Calculated properties

formula, symmetry, case, method, remark, result
B6F2O11Sr3, #4, "lithium atom occupying a strontium lattice site (Li_Sr), under growth conditions most conducive to the defect, on the 2a site at (0.02, 0, 0.24)", r2SCAN with HSE06 band edges, further charges may be stable, "E_f(q = 0, EF = E_VBM) 2.12 eV; E_f(q = -1, EF = E_VBM) 3.92 eV"
silver beryllium tin selenide (Ag2BeSnSe4), #82, "silver-on-tin antisite defect (Ag_Sn), Δμ at the growth limit of lowest defect ΔHf", r2SCAN+rVV10 with HSE06 band edges, -, "E_f(q = -2, EF = E_VBM) 3.39 eV; E_f(q = -3, EF = E_VBM) 5.06 eV"
RbBS3, P21/c, "B vacancy, in the growth that favours it most", r2SCAN with HSE06 band edges, further charges may be stable, "E_f(q = +1, EF = E_VBM) 0.95 eV; E_f(q = 0, EF = E_VBM) 1.62 eV; E_f(q = -1, EF = E_VBM) 2.65 eV; E_f(q = -2, EF = E_VBM) 5.10 eV; E_f(q = -3, EF = E_VBM) 7.73 eV"
chalcopyrite Ga0.5Al0.5P, -, "interstitial phosphorus (P_i), Δμ at the growth limit of lowest defect ΔHf", r2SCAN with HSE06 band edges, further charges may be stable, "E_f(q = +3, EF = E_VBM) 2.48 eV; E_f(q = +2, EF = E_VBM) 2.63 eV; E_f(q = +1, EF = E_VBM) 2.84 eV; E_f(q = 0, EF = E_VBM) 3.66 eV; E_f(q = -1, EF = E_VBM) 5.03 eV"
Bi10O24Se3, #5, "hydrogen interstitial (H_i), equilibrated with the crystal's decomposition phases", r2SCAN with HSE06 band edges, -, "E_f(q = +1, EF = E_VBM) -1.27 eV; E_f(q = -1, EF = E_VBM) 2.40 eV"
ordered Mg0.5Zn0.5O, #26, "lithium atom occupying a zinc lattice site (Li_Zn), Δμ at the growth limit of lowest defect ΔHf", r2SCAN with HSE06 band edges, further charges may be stable, "E_f(q = +1, EF = E_VBM) 1.96 eV; E_f(q = 0, EF = E_VBM) 1.61 eV; E_f(q = -1, EF = E_VBM) 2.82 eV"
ordered Hg0.5Cd0.5Te, #31, "mercury-site vacancy (V_Hg), Δμ at the growth limit of lowest defect ΔHf", r2SCAN+rVV10 with HSE06 band edges, -, "E_f(q = +2, EF = E_VBM) 1.58 eV; E_f(q = +1, EF = E_VBM) 2.24 eV; E_f(q = 0, EF = E_VBM) 1.28 eV; E_f(q = -2, EF = E_VBM) 1.80 eV"
orthorhombic Ca2Sn, -, "tin-site vacancy (V_Sn), Δμ at the growth limit of lowest defect ΔHf", r2SCAN with HSE06 band edges, further charges may be stable, "E_f(q = +2, EF = E_VBM) 0.48 eV; E_f(q = +1, EF = E_VBM) 0.46 eV; E_f(q = 0, EF = E_VBM) 0.78 eV"
SrBiO3, C2/c, "Cl on O's site, site 8f at 0.08 0.23 0.06, in equilibrium with the phases into which the crystal would decompose", r2SCAN with HSE06 band edges, further charges may be stable, "E_f(q = +1, EF = E_VBM) 1.60 eV; E_f(q = -1, EF = E_VBM) 3.80 eV"
tungsten sulfide (WS2), #187, "hydrogen interstitial (H_i), Δμ at the growth limit of lowest defect ΔHf", r2SCAN+rVV10 with HSE06 band edges, -, "E_f(q = +1, EF = E_VBM) 1.42 eV; E_f(q = 0, EF = E_VBM) 2.49 eV; E_f(q = -1, EF = E_VBM) 3.93 eV"
MgZn3S4, P-43m, "S vacancy, in the growth that favours it most", r2SCAN with HSE06 band edges, -, "E_f(q = +2, EF = E_VBM) -1.42 eV; E_f(q = +1, EF = E_VBM) 0.67 eV; E_f(q = 0, EF = E_VBM) 2.37 eV; E_f(q = -1, EF = E_VBM) 5.44 eV; E_f(q = -2, EF = E_VBM) 8.89 eV"
half-Heusler ScPtSb, F-43m, "Sc vacancy, in the growth that favours it most", r2SCAN with HSE06 band edges, further charges may be stable, "E_f(q = -2, EF = E_VBM) 1.57 eV; E_f(q = -3, EF = E_VBM) 1.63 eV"
strontium scandium fluoride (SrSc2F8), #12, "lanthanum atom occupying a strontium lattice site (La_Sr), Δμ at the growth limit of lowest defect ΔHf", r2SCAN with HSE06 band edges, further charges may be stable, "E_f(q = +1, EF = E_VBM) -6.78 eV"
lithium magnesium bromide (Li2MgBr4), #65, "manganese atom occupying a magnesium lattice site (Mn_Mg), Δμ at the growth limit of lowest defect ΔHf", r2SCAN with HSE06 band edges, -, "E_f(q = +2, EF = E_VBM) -1.75 eV; E_f(q = -1, EF = E_VBM) 5.63 eV"
CdZnSe2, R3m, "F on Se's site, site 3a at 0 0 0.62, in the growth that favours it most", r2SCAN+rVV10 with HSE06 band edges, -, "E_f(q = +1, EF = E_VBM) -0.39 eV; E_f(q = 0, EF = E_VBM) 1.25 eV; E_f(q = -1, EF = E_VBM) 2.39 eV"
half-Heusler TaCoSn, F-43m, "Co vacancy, in the growth that favours it most", r2SCAN with HSE06 band edges, -, "E_f(q = +3, EF = E_VBM) 0.68 eV; E_f(q = +2, EF = E_VBM) 0.89 eV; E_f(q = +1, EF = E_VBM) 1.20 eV; E_f(q = 0, EF = E_VBM) 2.71 eV"
Ir2S3, Pbcn, "Pm on Ir's site, in the growth that favours it most", r2SCAN with HSE06 band edges, -, "E_f(q = +2, EF = E_VBM) 3.38 eV; E_f(q = +1, EF = E_VBM) 3.12 eV; E_f(q = 0, EF = E_VBM) 3.05 eV"
bismuth indium sulfide (Bi4In2S9), #165, "sulfur-on-bismuth antisite defect (S_Bi), Wyckoff position 4d (1/3, 2/3, 0.31), most favorable growth conditions for the defect", r2SCAN+rVV10 with HSE06 band edges, further charges may be stable, "E_f(q = +1, EF = E_VBM) 0.77 eV; E_f(q = 0, EF = E_VBM) 1.28 eV; E_f(q = -1, EF = E_VBM) 1.70 eV"
ZnSiAsP, I212121, "C on As's site, in the growth that favours it most", r2SCAN with HSE06 band edges, -, "E_f(q = 0, EF = E_VBM) 2.46 eV; E_f(q = -1, EF = E_VBM) 2.50 eV"
Bi6O8S, #148, "oxygen-site vacancy (V_O), 6c site at fractional coordinates (0, 0, 0.4), growth optimized for forming this defect", r2SCAN with HSE06 band edges, "further charges may be stable; The perfect crystal gains by a distortion that a defect or a carrier set off in another calculation, so it is probably unstable at 0 K, and these numbers are for the undistorted form", "E_f(q = +2, EF = E_VBM) -3.44 eV; E_f(q = +1, EF = E_VBM) -1.03 eV; E_f(q = 0, EF = E_VBM) 1.30 eV"
SbP5O14, Pnma, "C on O's site, site 8d at 0.12 0.5 0.68, in the growth that favours it most", r2SCAN with HSE06 band edges, -, "E_f(q = +2, EF = E_VBM) -0.27 eV; E_f(q = +1, EF = E_VBM) 1.14 eV; E_f(q = -1, EF = E_VBM) 6.61 eV; E_f(q = -2, EF = E_VBM) 10.01 eV"
baddeleyite (O2Zr), -, "tin atom occupying a zirconium lattice site (Sn_Zr), Δμ at the growth limit of lowest defect ΔHf", r2SCAN with HSE06 band edges, further charges may be stable, "E_f(q = 0, EF = E_VBM) 0.65 eV; E_f(q = -1, EF = E_VBM) 5.23 eV; E_f(q = -2, EF = E_VBM) 9.41 eV"
orthorhombic SbAsSe3, "Pnma, no. 62", "substitutional Sm impurity at the Sb site, Δμ at the growth limit of lowest defect ΔHf", r2SCAN+rVV10 with HSE06 band edges, further charges may be stable, "E_f(q = +2, EF = E_VBM) 0.60 eV; E_f(q = 0, EF = E_VBM) 0.72 eV; E_f(q = -2, EF = E_VBM) 2.40 eV"
Al4C2SeS, I-4, "B on C's site, site 2c at 0 0.5 0.25, in the growth that favours it most", r2SCAN with HSE06 band edges, -, "E_f(q = +2, EF = E_VBM) 1.16 eV; E_f(q = +1, EF = E_VBM) 1.31 eV; E_f(q = 0, EF = E_VBM) 1.99 eV; E_f(q = -1, EF = E_VBM) 3.38 eV"
CuPdS3Sb, #19, "antimony-site vacancy (V_Sb), Δμ at the growth limit of lowest defect ΔHf", r2SCAN with HSE06 band edges, further charges may be stable, "E_f(q = +1, EF = E_VBM) 1.36 eV; E_f(q = 0, EF = E_VBM) 1.86 eV; E_f(q = -1, EF = E_VBM) 2.36 eV; E_f(q = -2, EF = E_VBM) 2.86 eV; E_f(q = -3, EF = E_VBM) 3.90 eV"
wurtsalt ZnZrN2, P3m1, "interstitial N, in equilibrium with the phases into which the crystal would decompose", r2SCAN with HSE06 band edges, further charges may be stable, "E_f(q = +1, EF = E_VBM) 2.75 eV; E_f(q = 0, EF = E_VBM) 3.79 eV; E_f(q = -1, EF = E_VBM) 4.80 eV; E_f(q = -3, EF = E_VBM) 10.75 eV"
IrSbTe, #198, "nitrogen atom occupying a tellurium lattice site (N_Te), Δμ at the growth limit of lowest defect ΔHf", r2SCAN with HSE06 band edges, further charges may be stable, "E_f(q = +3, EF = E_VBM) 4.27 eV; E_f(q = +2, EF = E_VBM) 4.50 eV; E_f(q = +1, EF = E_VBM) 4.64 eV; E_f(q = 0, EF = E_VBM) 4.89 eV; E_f(q = -1, EF = E_VBM) 5.48 eV"
indium vanadium oxide (InVO4), #63, "thulium atom occupying an indium lattice site (Tm_In), Δμ at the growth limit of lowest defect ΔHf", r2SCAN with HSE06 band edges, -, "E_f(q = 0, EF = E_VBM) 0.62 eV"
Ca3N2, R-3c, "Li on Ca's site, in the growth that favours it most", r2SCAN with HSE06 band edges, -, "E_f(q = +2, EF = E_VBM) 0.63 eV; E_f(q = -1, EF = E_VBM) 2.57 eV"
ordered PbZr0.5Ti0.5O3, #160, "nitrogen atom occupying an oxygen lattice site (N_O), 9b (0.18 0.82 0.8), allowed μi giving the lowest defect E_form", r2SCAN with HSE06 band edges, -, "E_f(q = +2, EF = E_VBM) 0.99 eV; E_f(q = 0, EF = E_VBM) 3.58 eV; E_f(q = -1, EF = E_VBM) 4.62 eV"
Ga3AlSb4, P-43m, "Ga vacancy, in the growth that favours it most", r2SCAN+rVV10 with HSE06 band edges, further charges may be stable, "E_f(q = +1, EF = E_VBM) 2.66 eV; E_f(q = -1, EF = E_VBM) 2.65 eV; E_f(q = -2, EF = E_VBM) 2.96 eV; E_f(q = -3, EF = E_VBM) 3.44 eV"
zinc telluride (ZnTe), #186, "aluminum atom occupying a zinc lattice site (Al_Zn), Wyckoff position 2b at (1/3, 2/3, 0.75), growth conditions that minimize the defect formation energy", r2SCAN+rVV10 with HSE06 band edges, -, "E_f(q = +1, EF = E_VBM) -0.83 eV; E_f(q = 0, EF = E_VBM) 1.46 eV; E_f(q = -1, EF = E_VBM) 3.31 eV"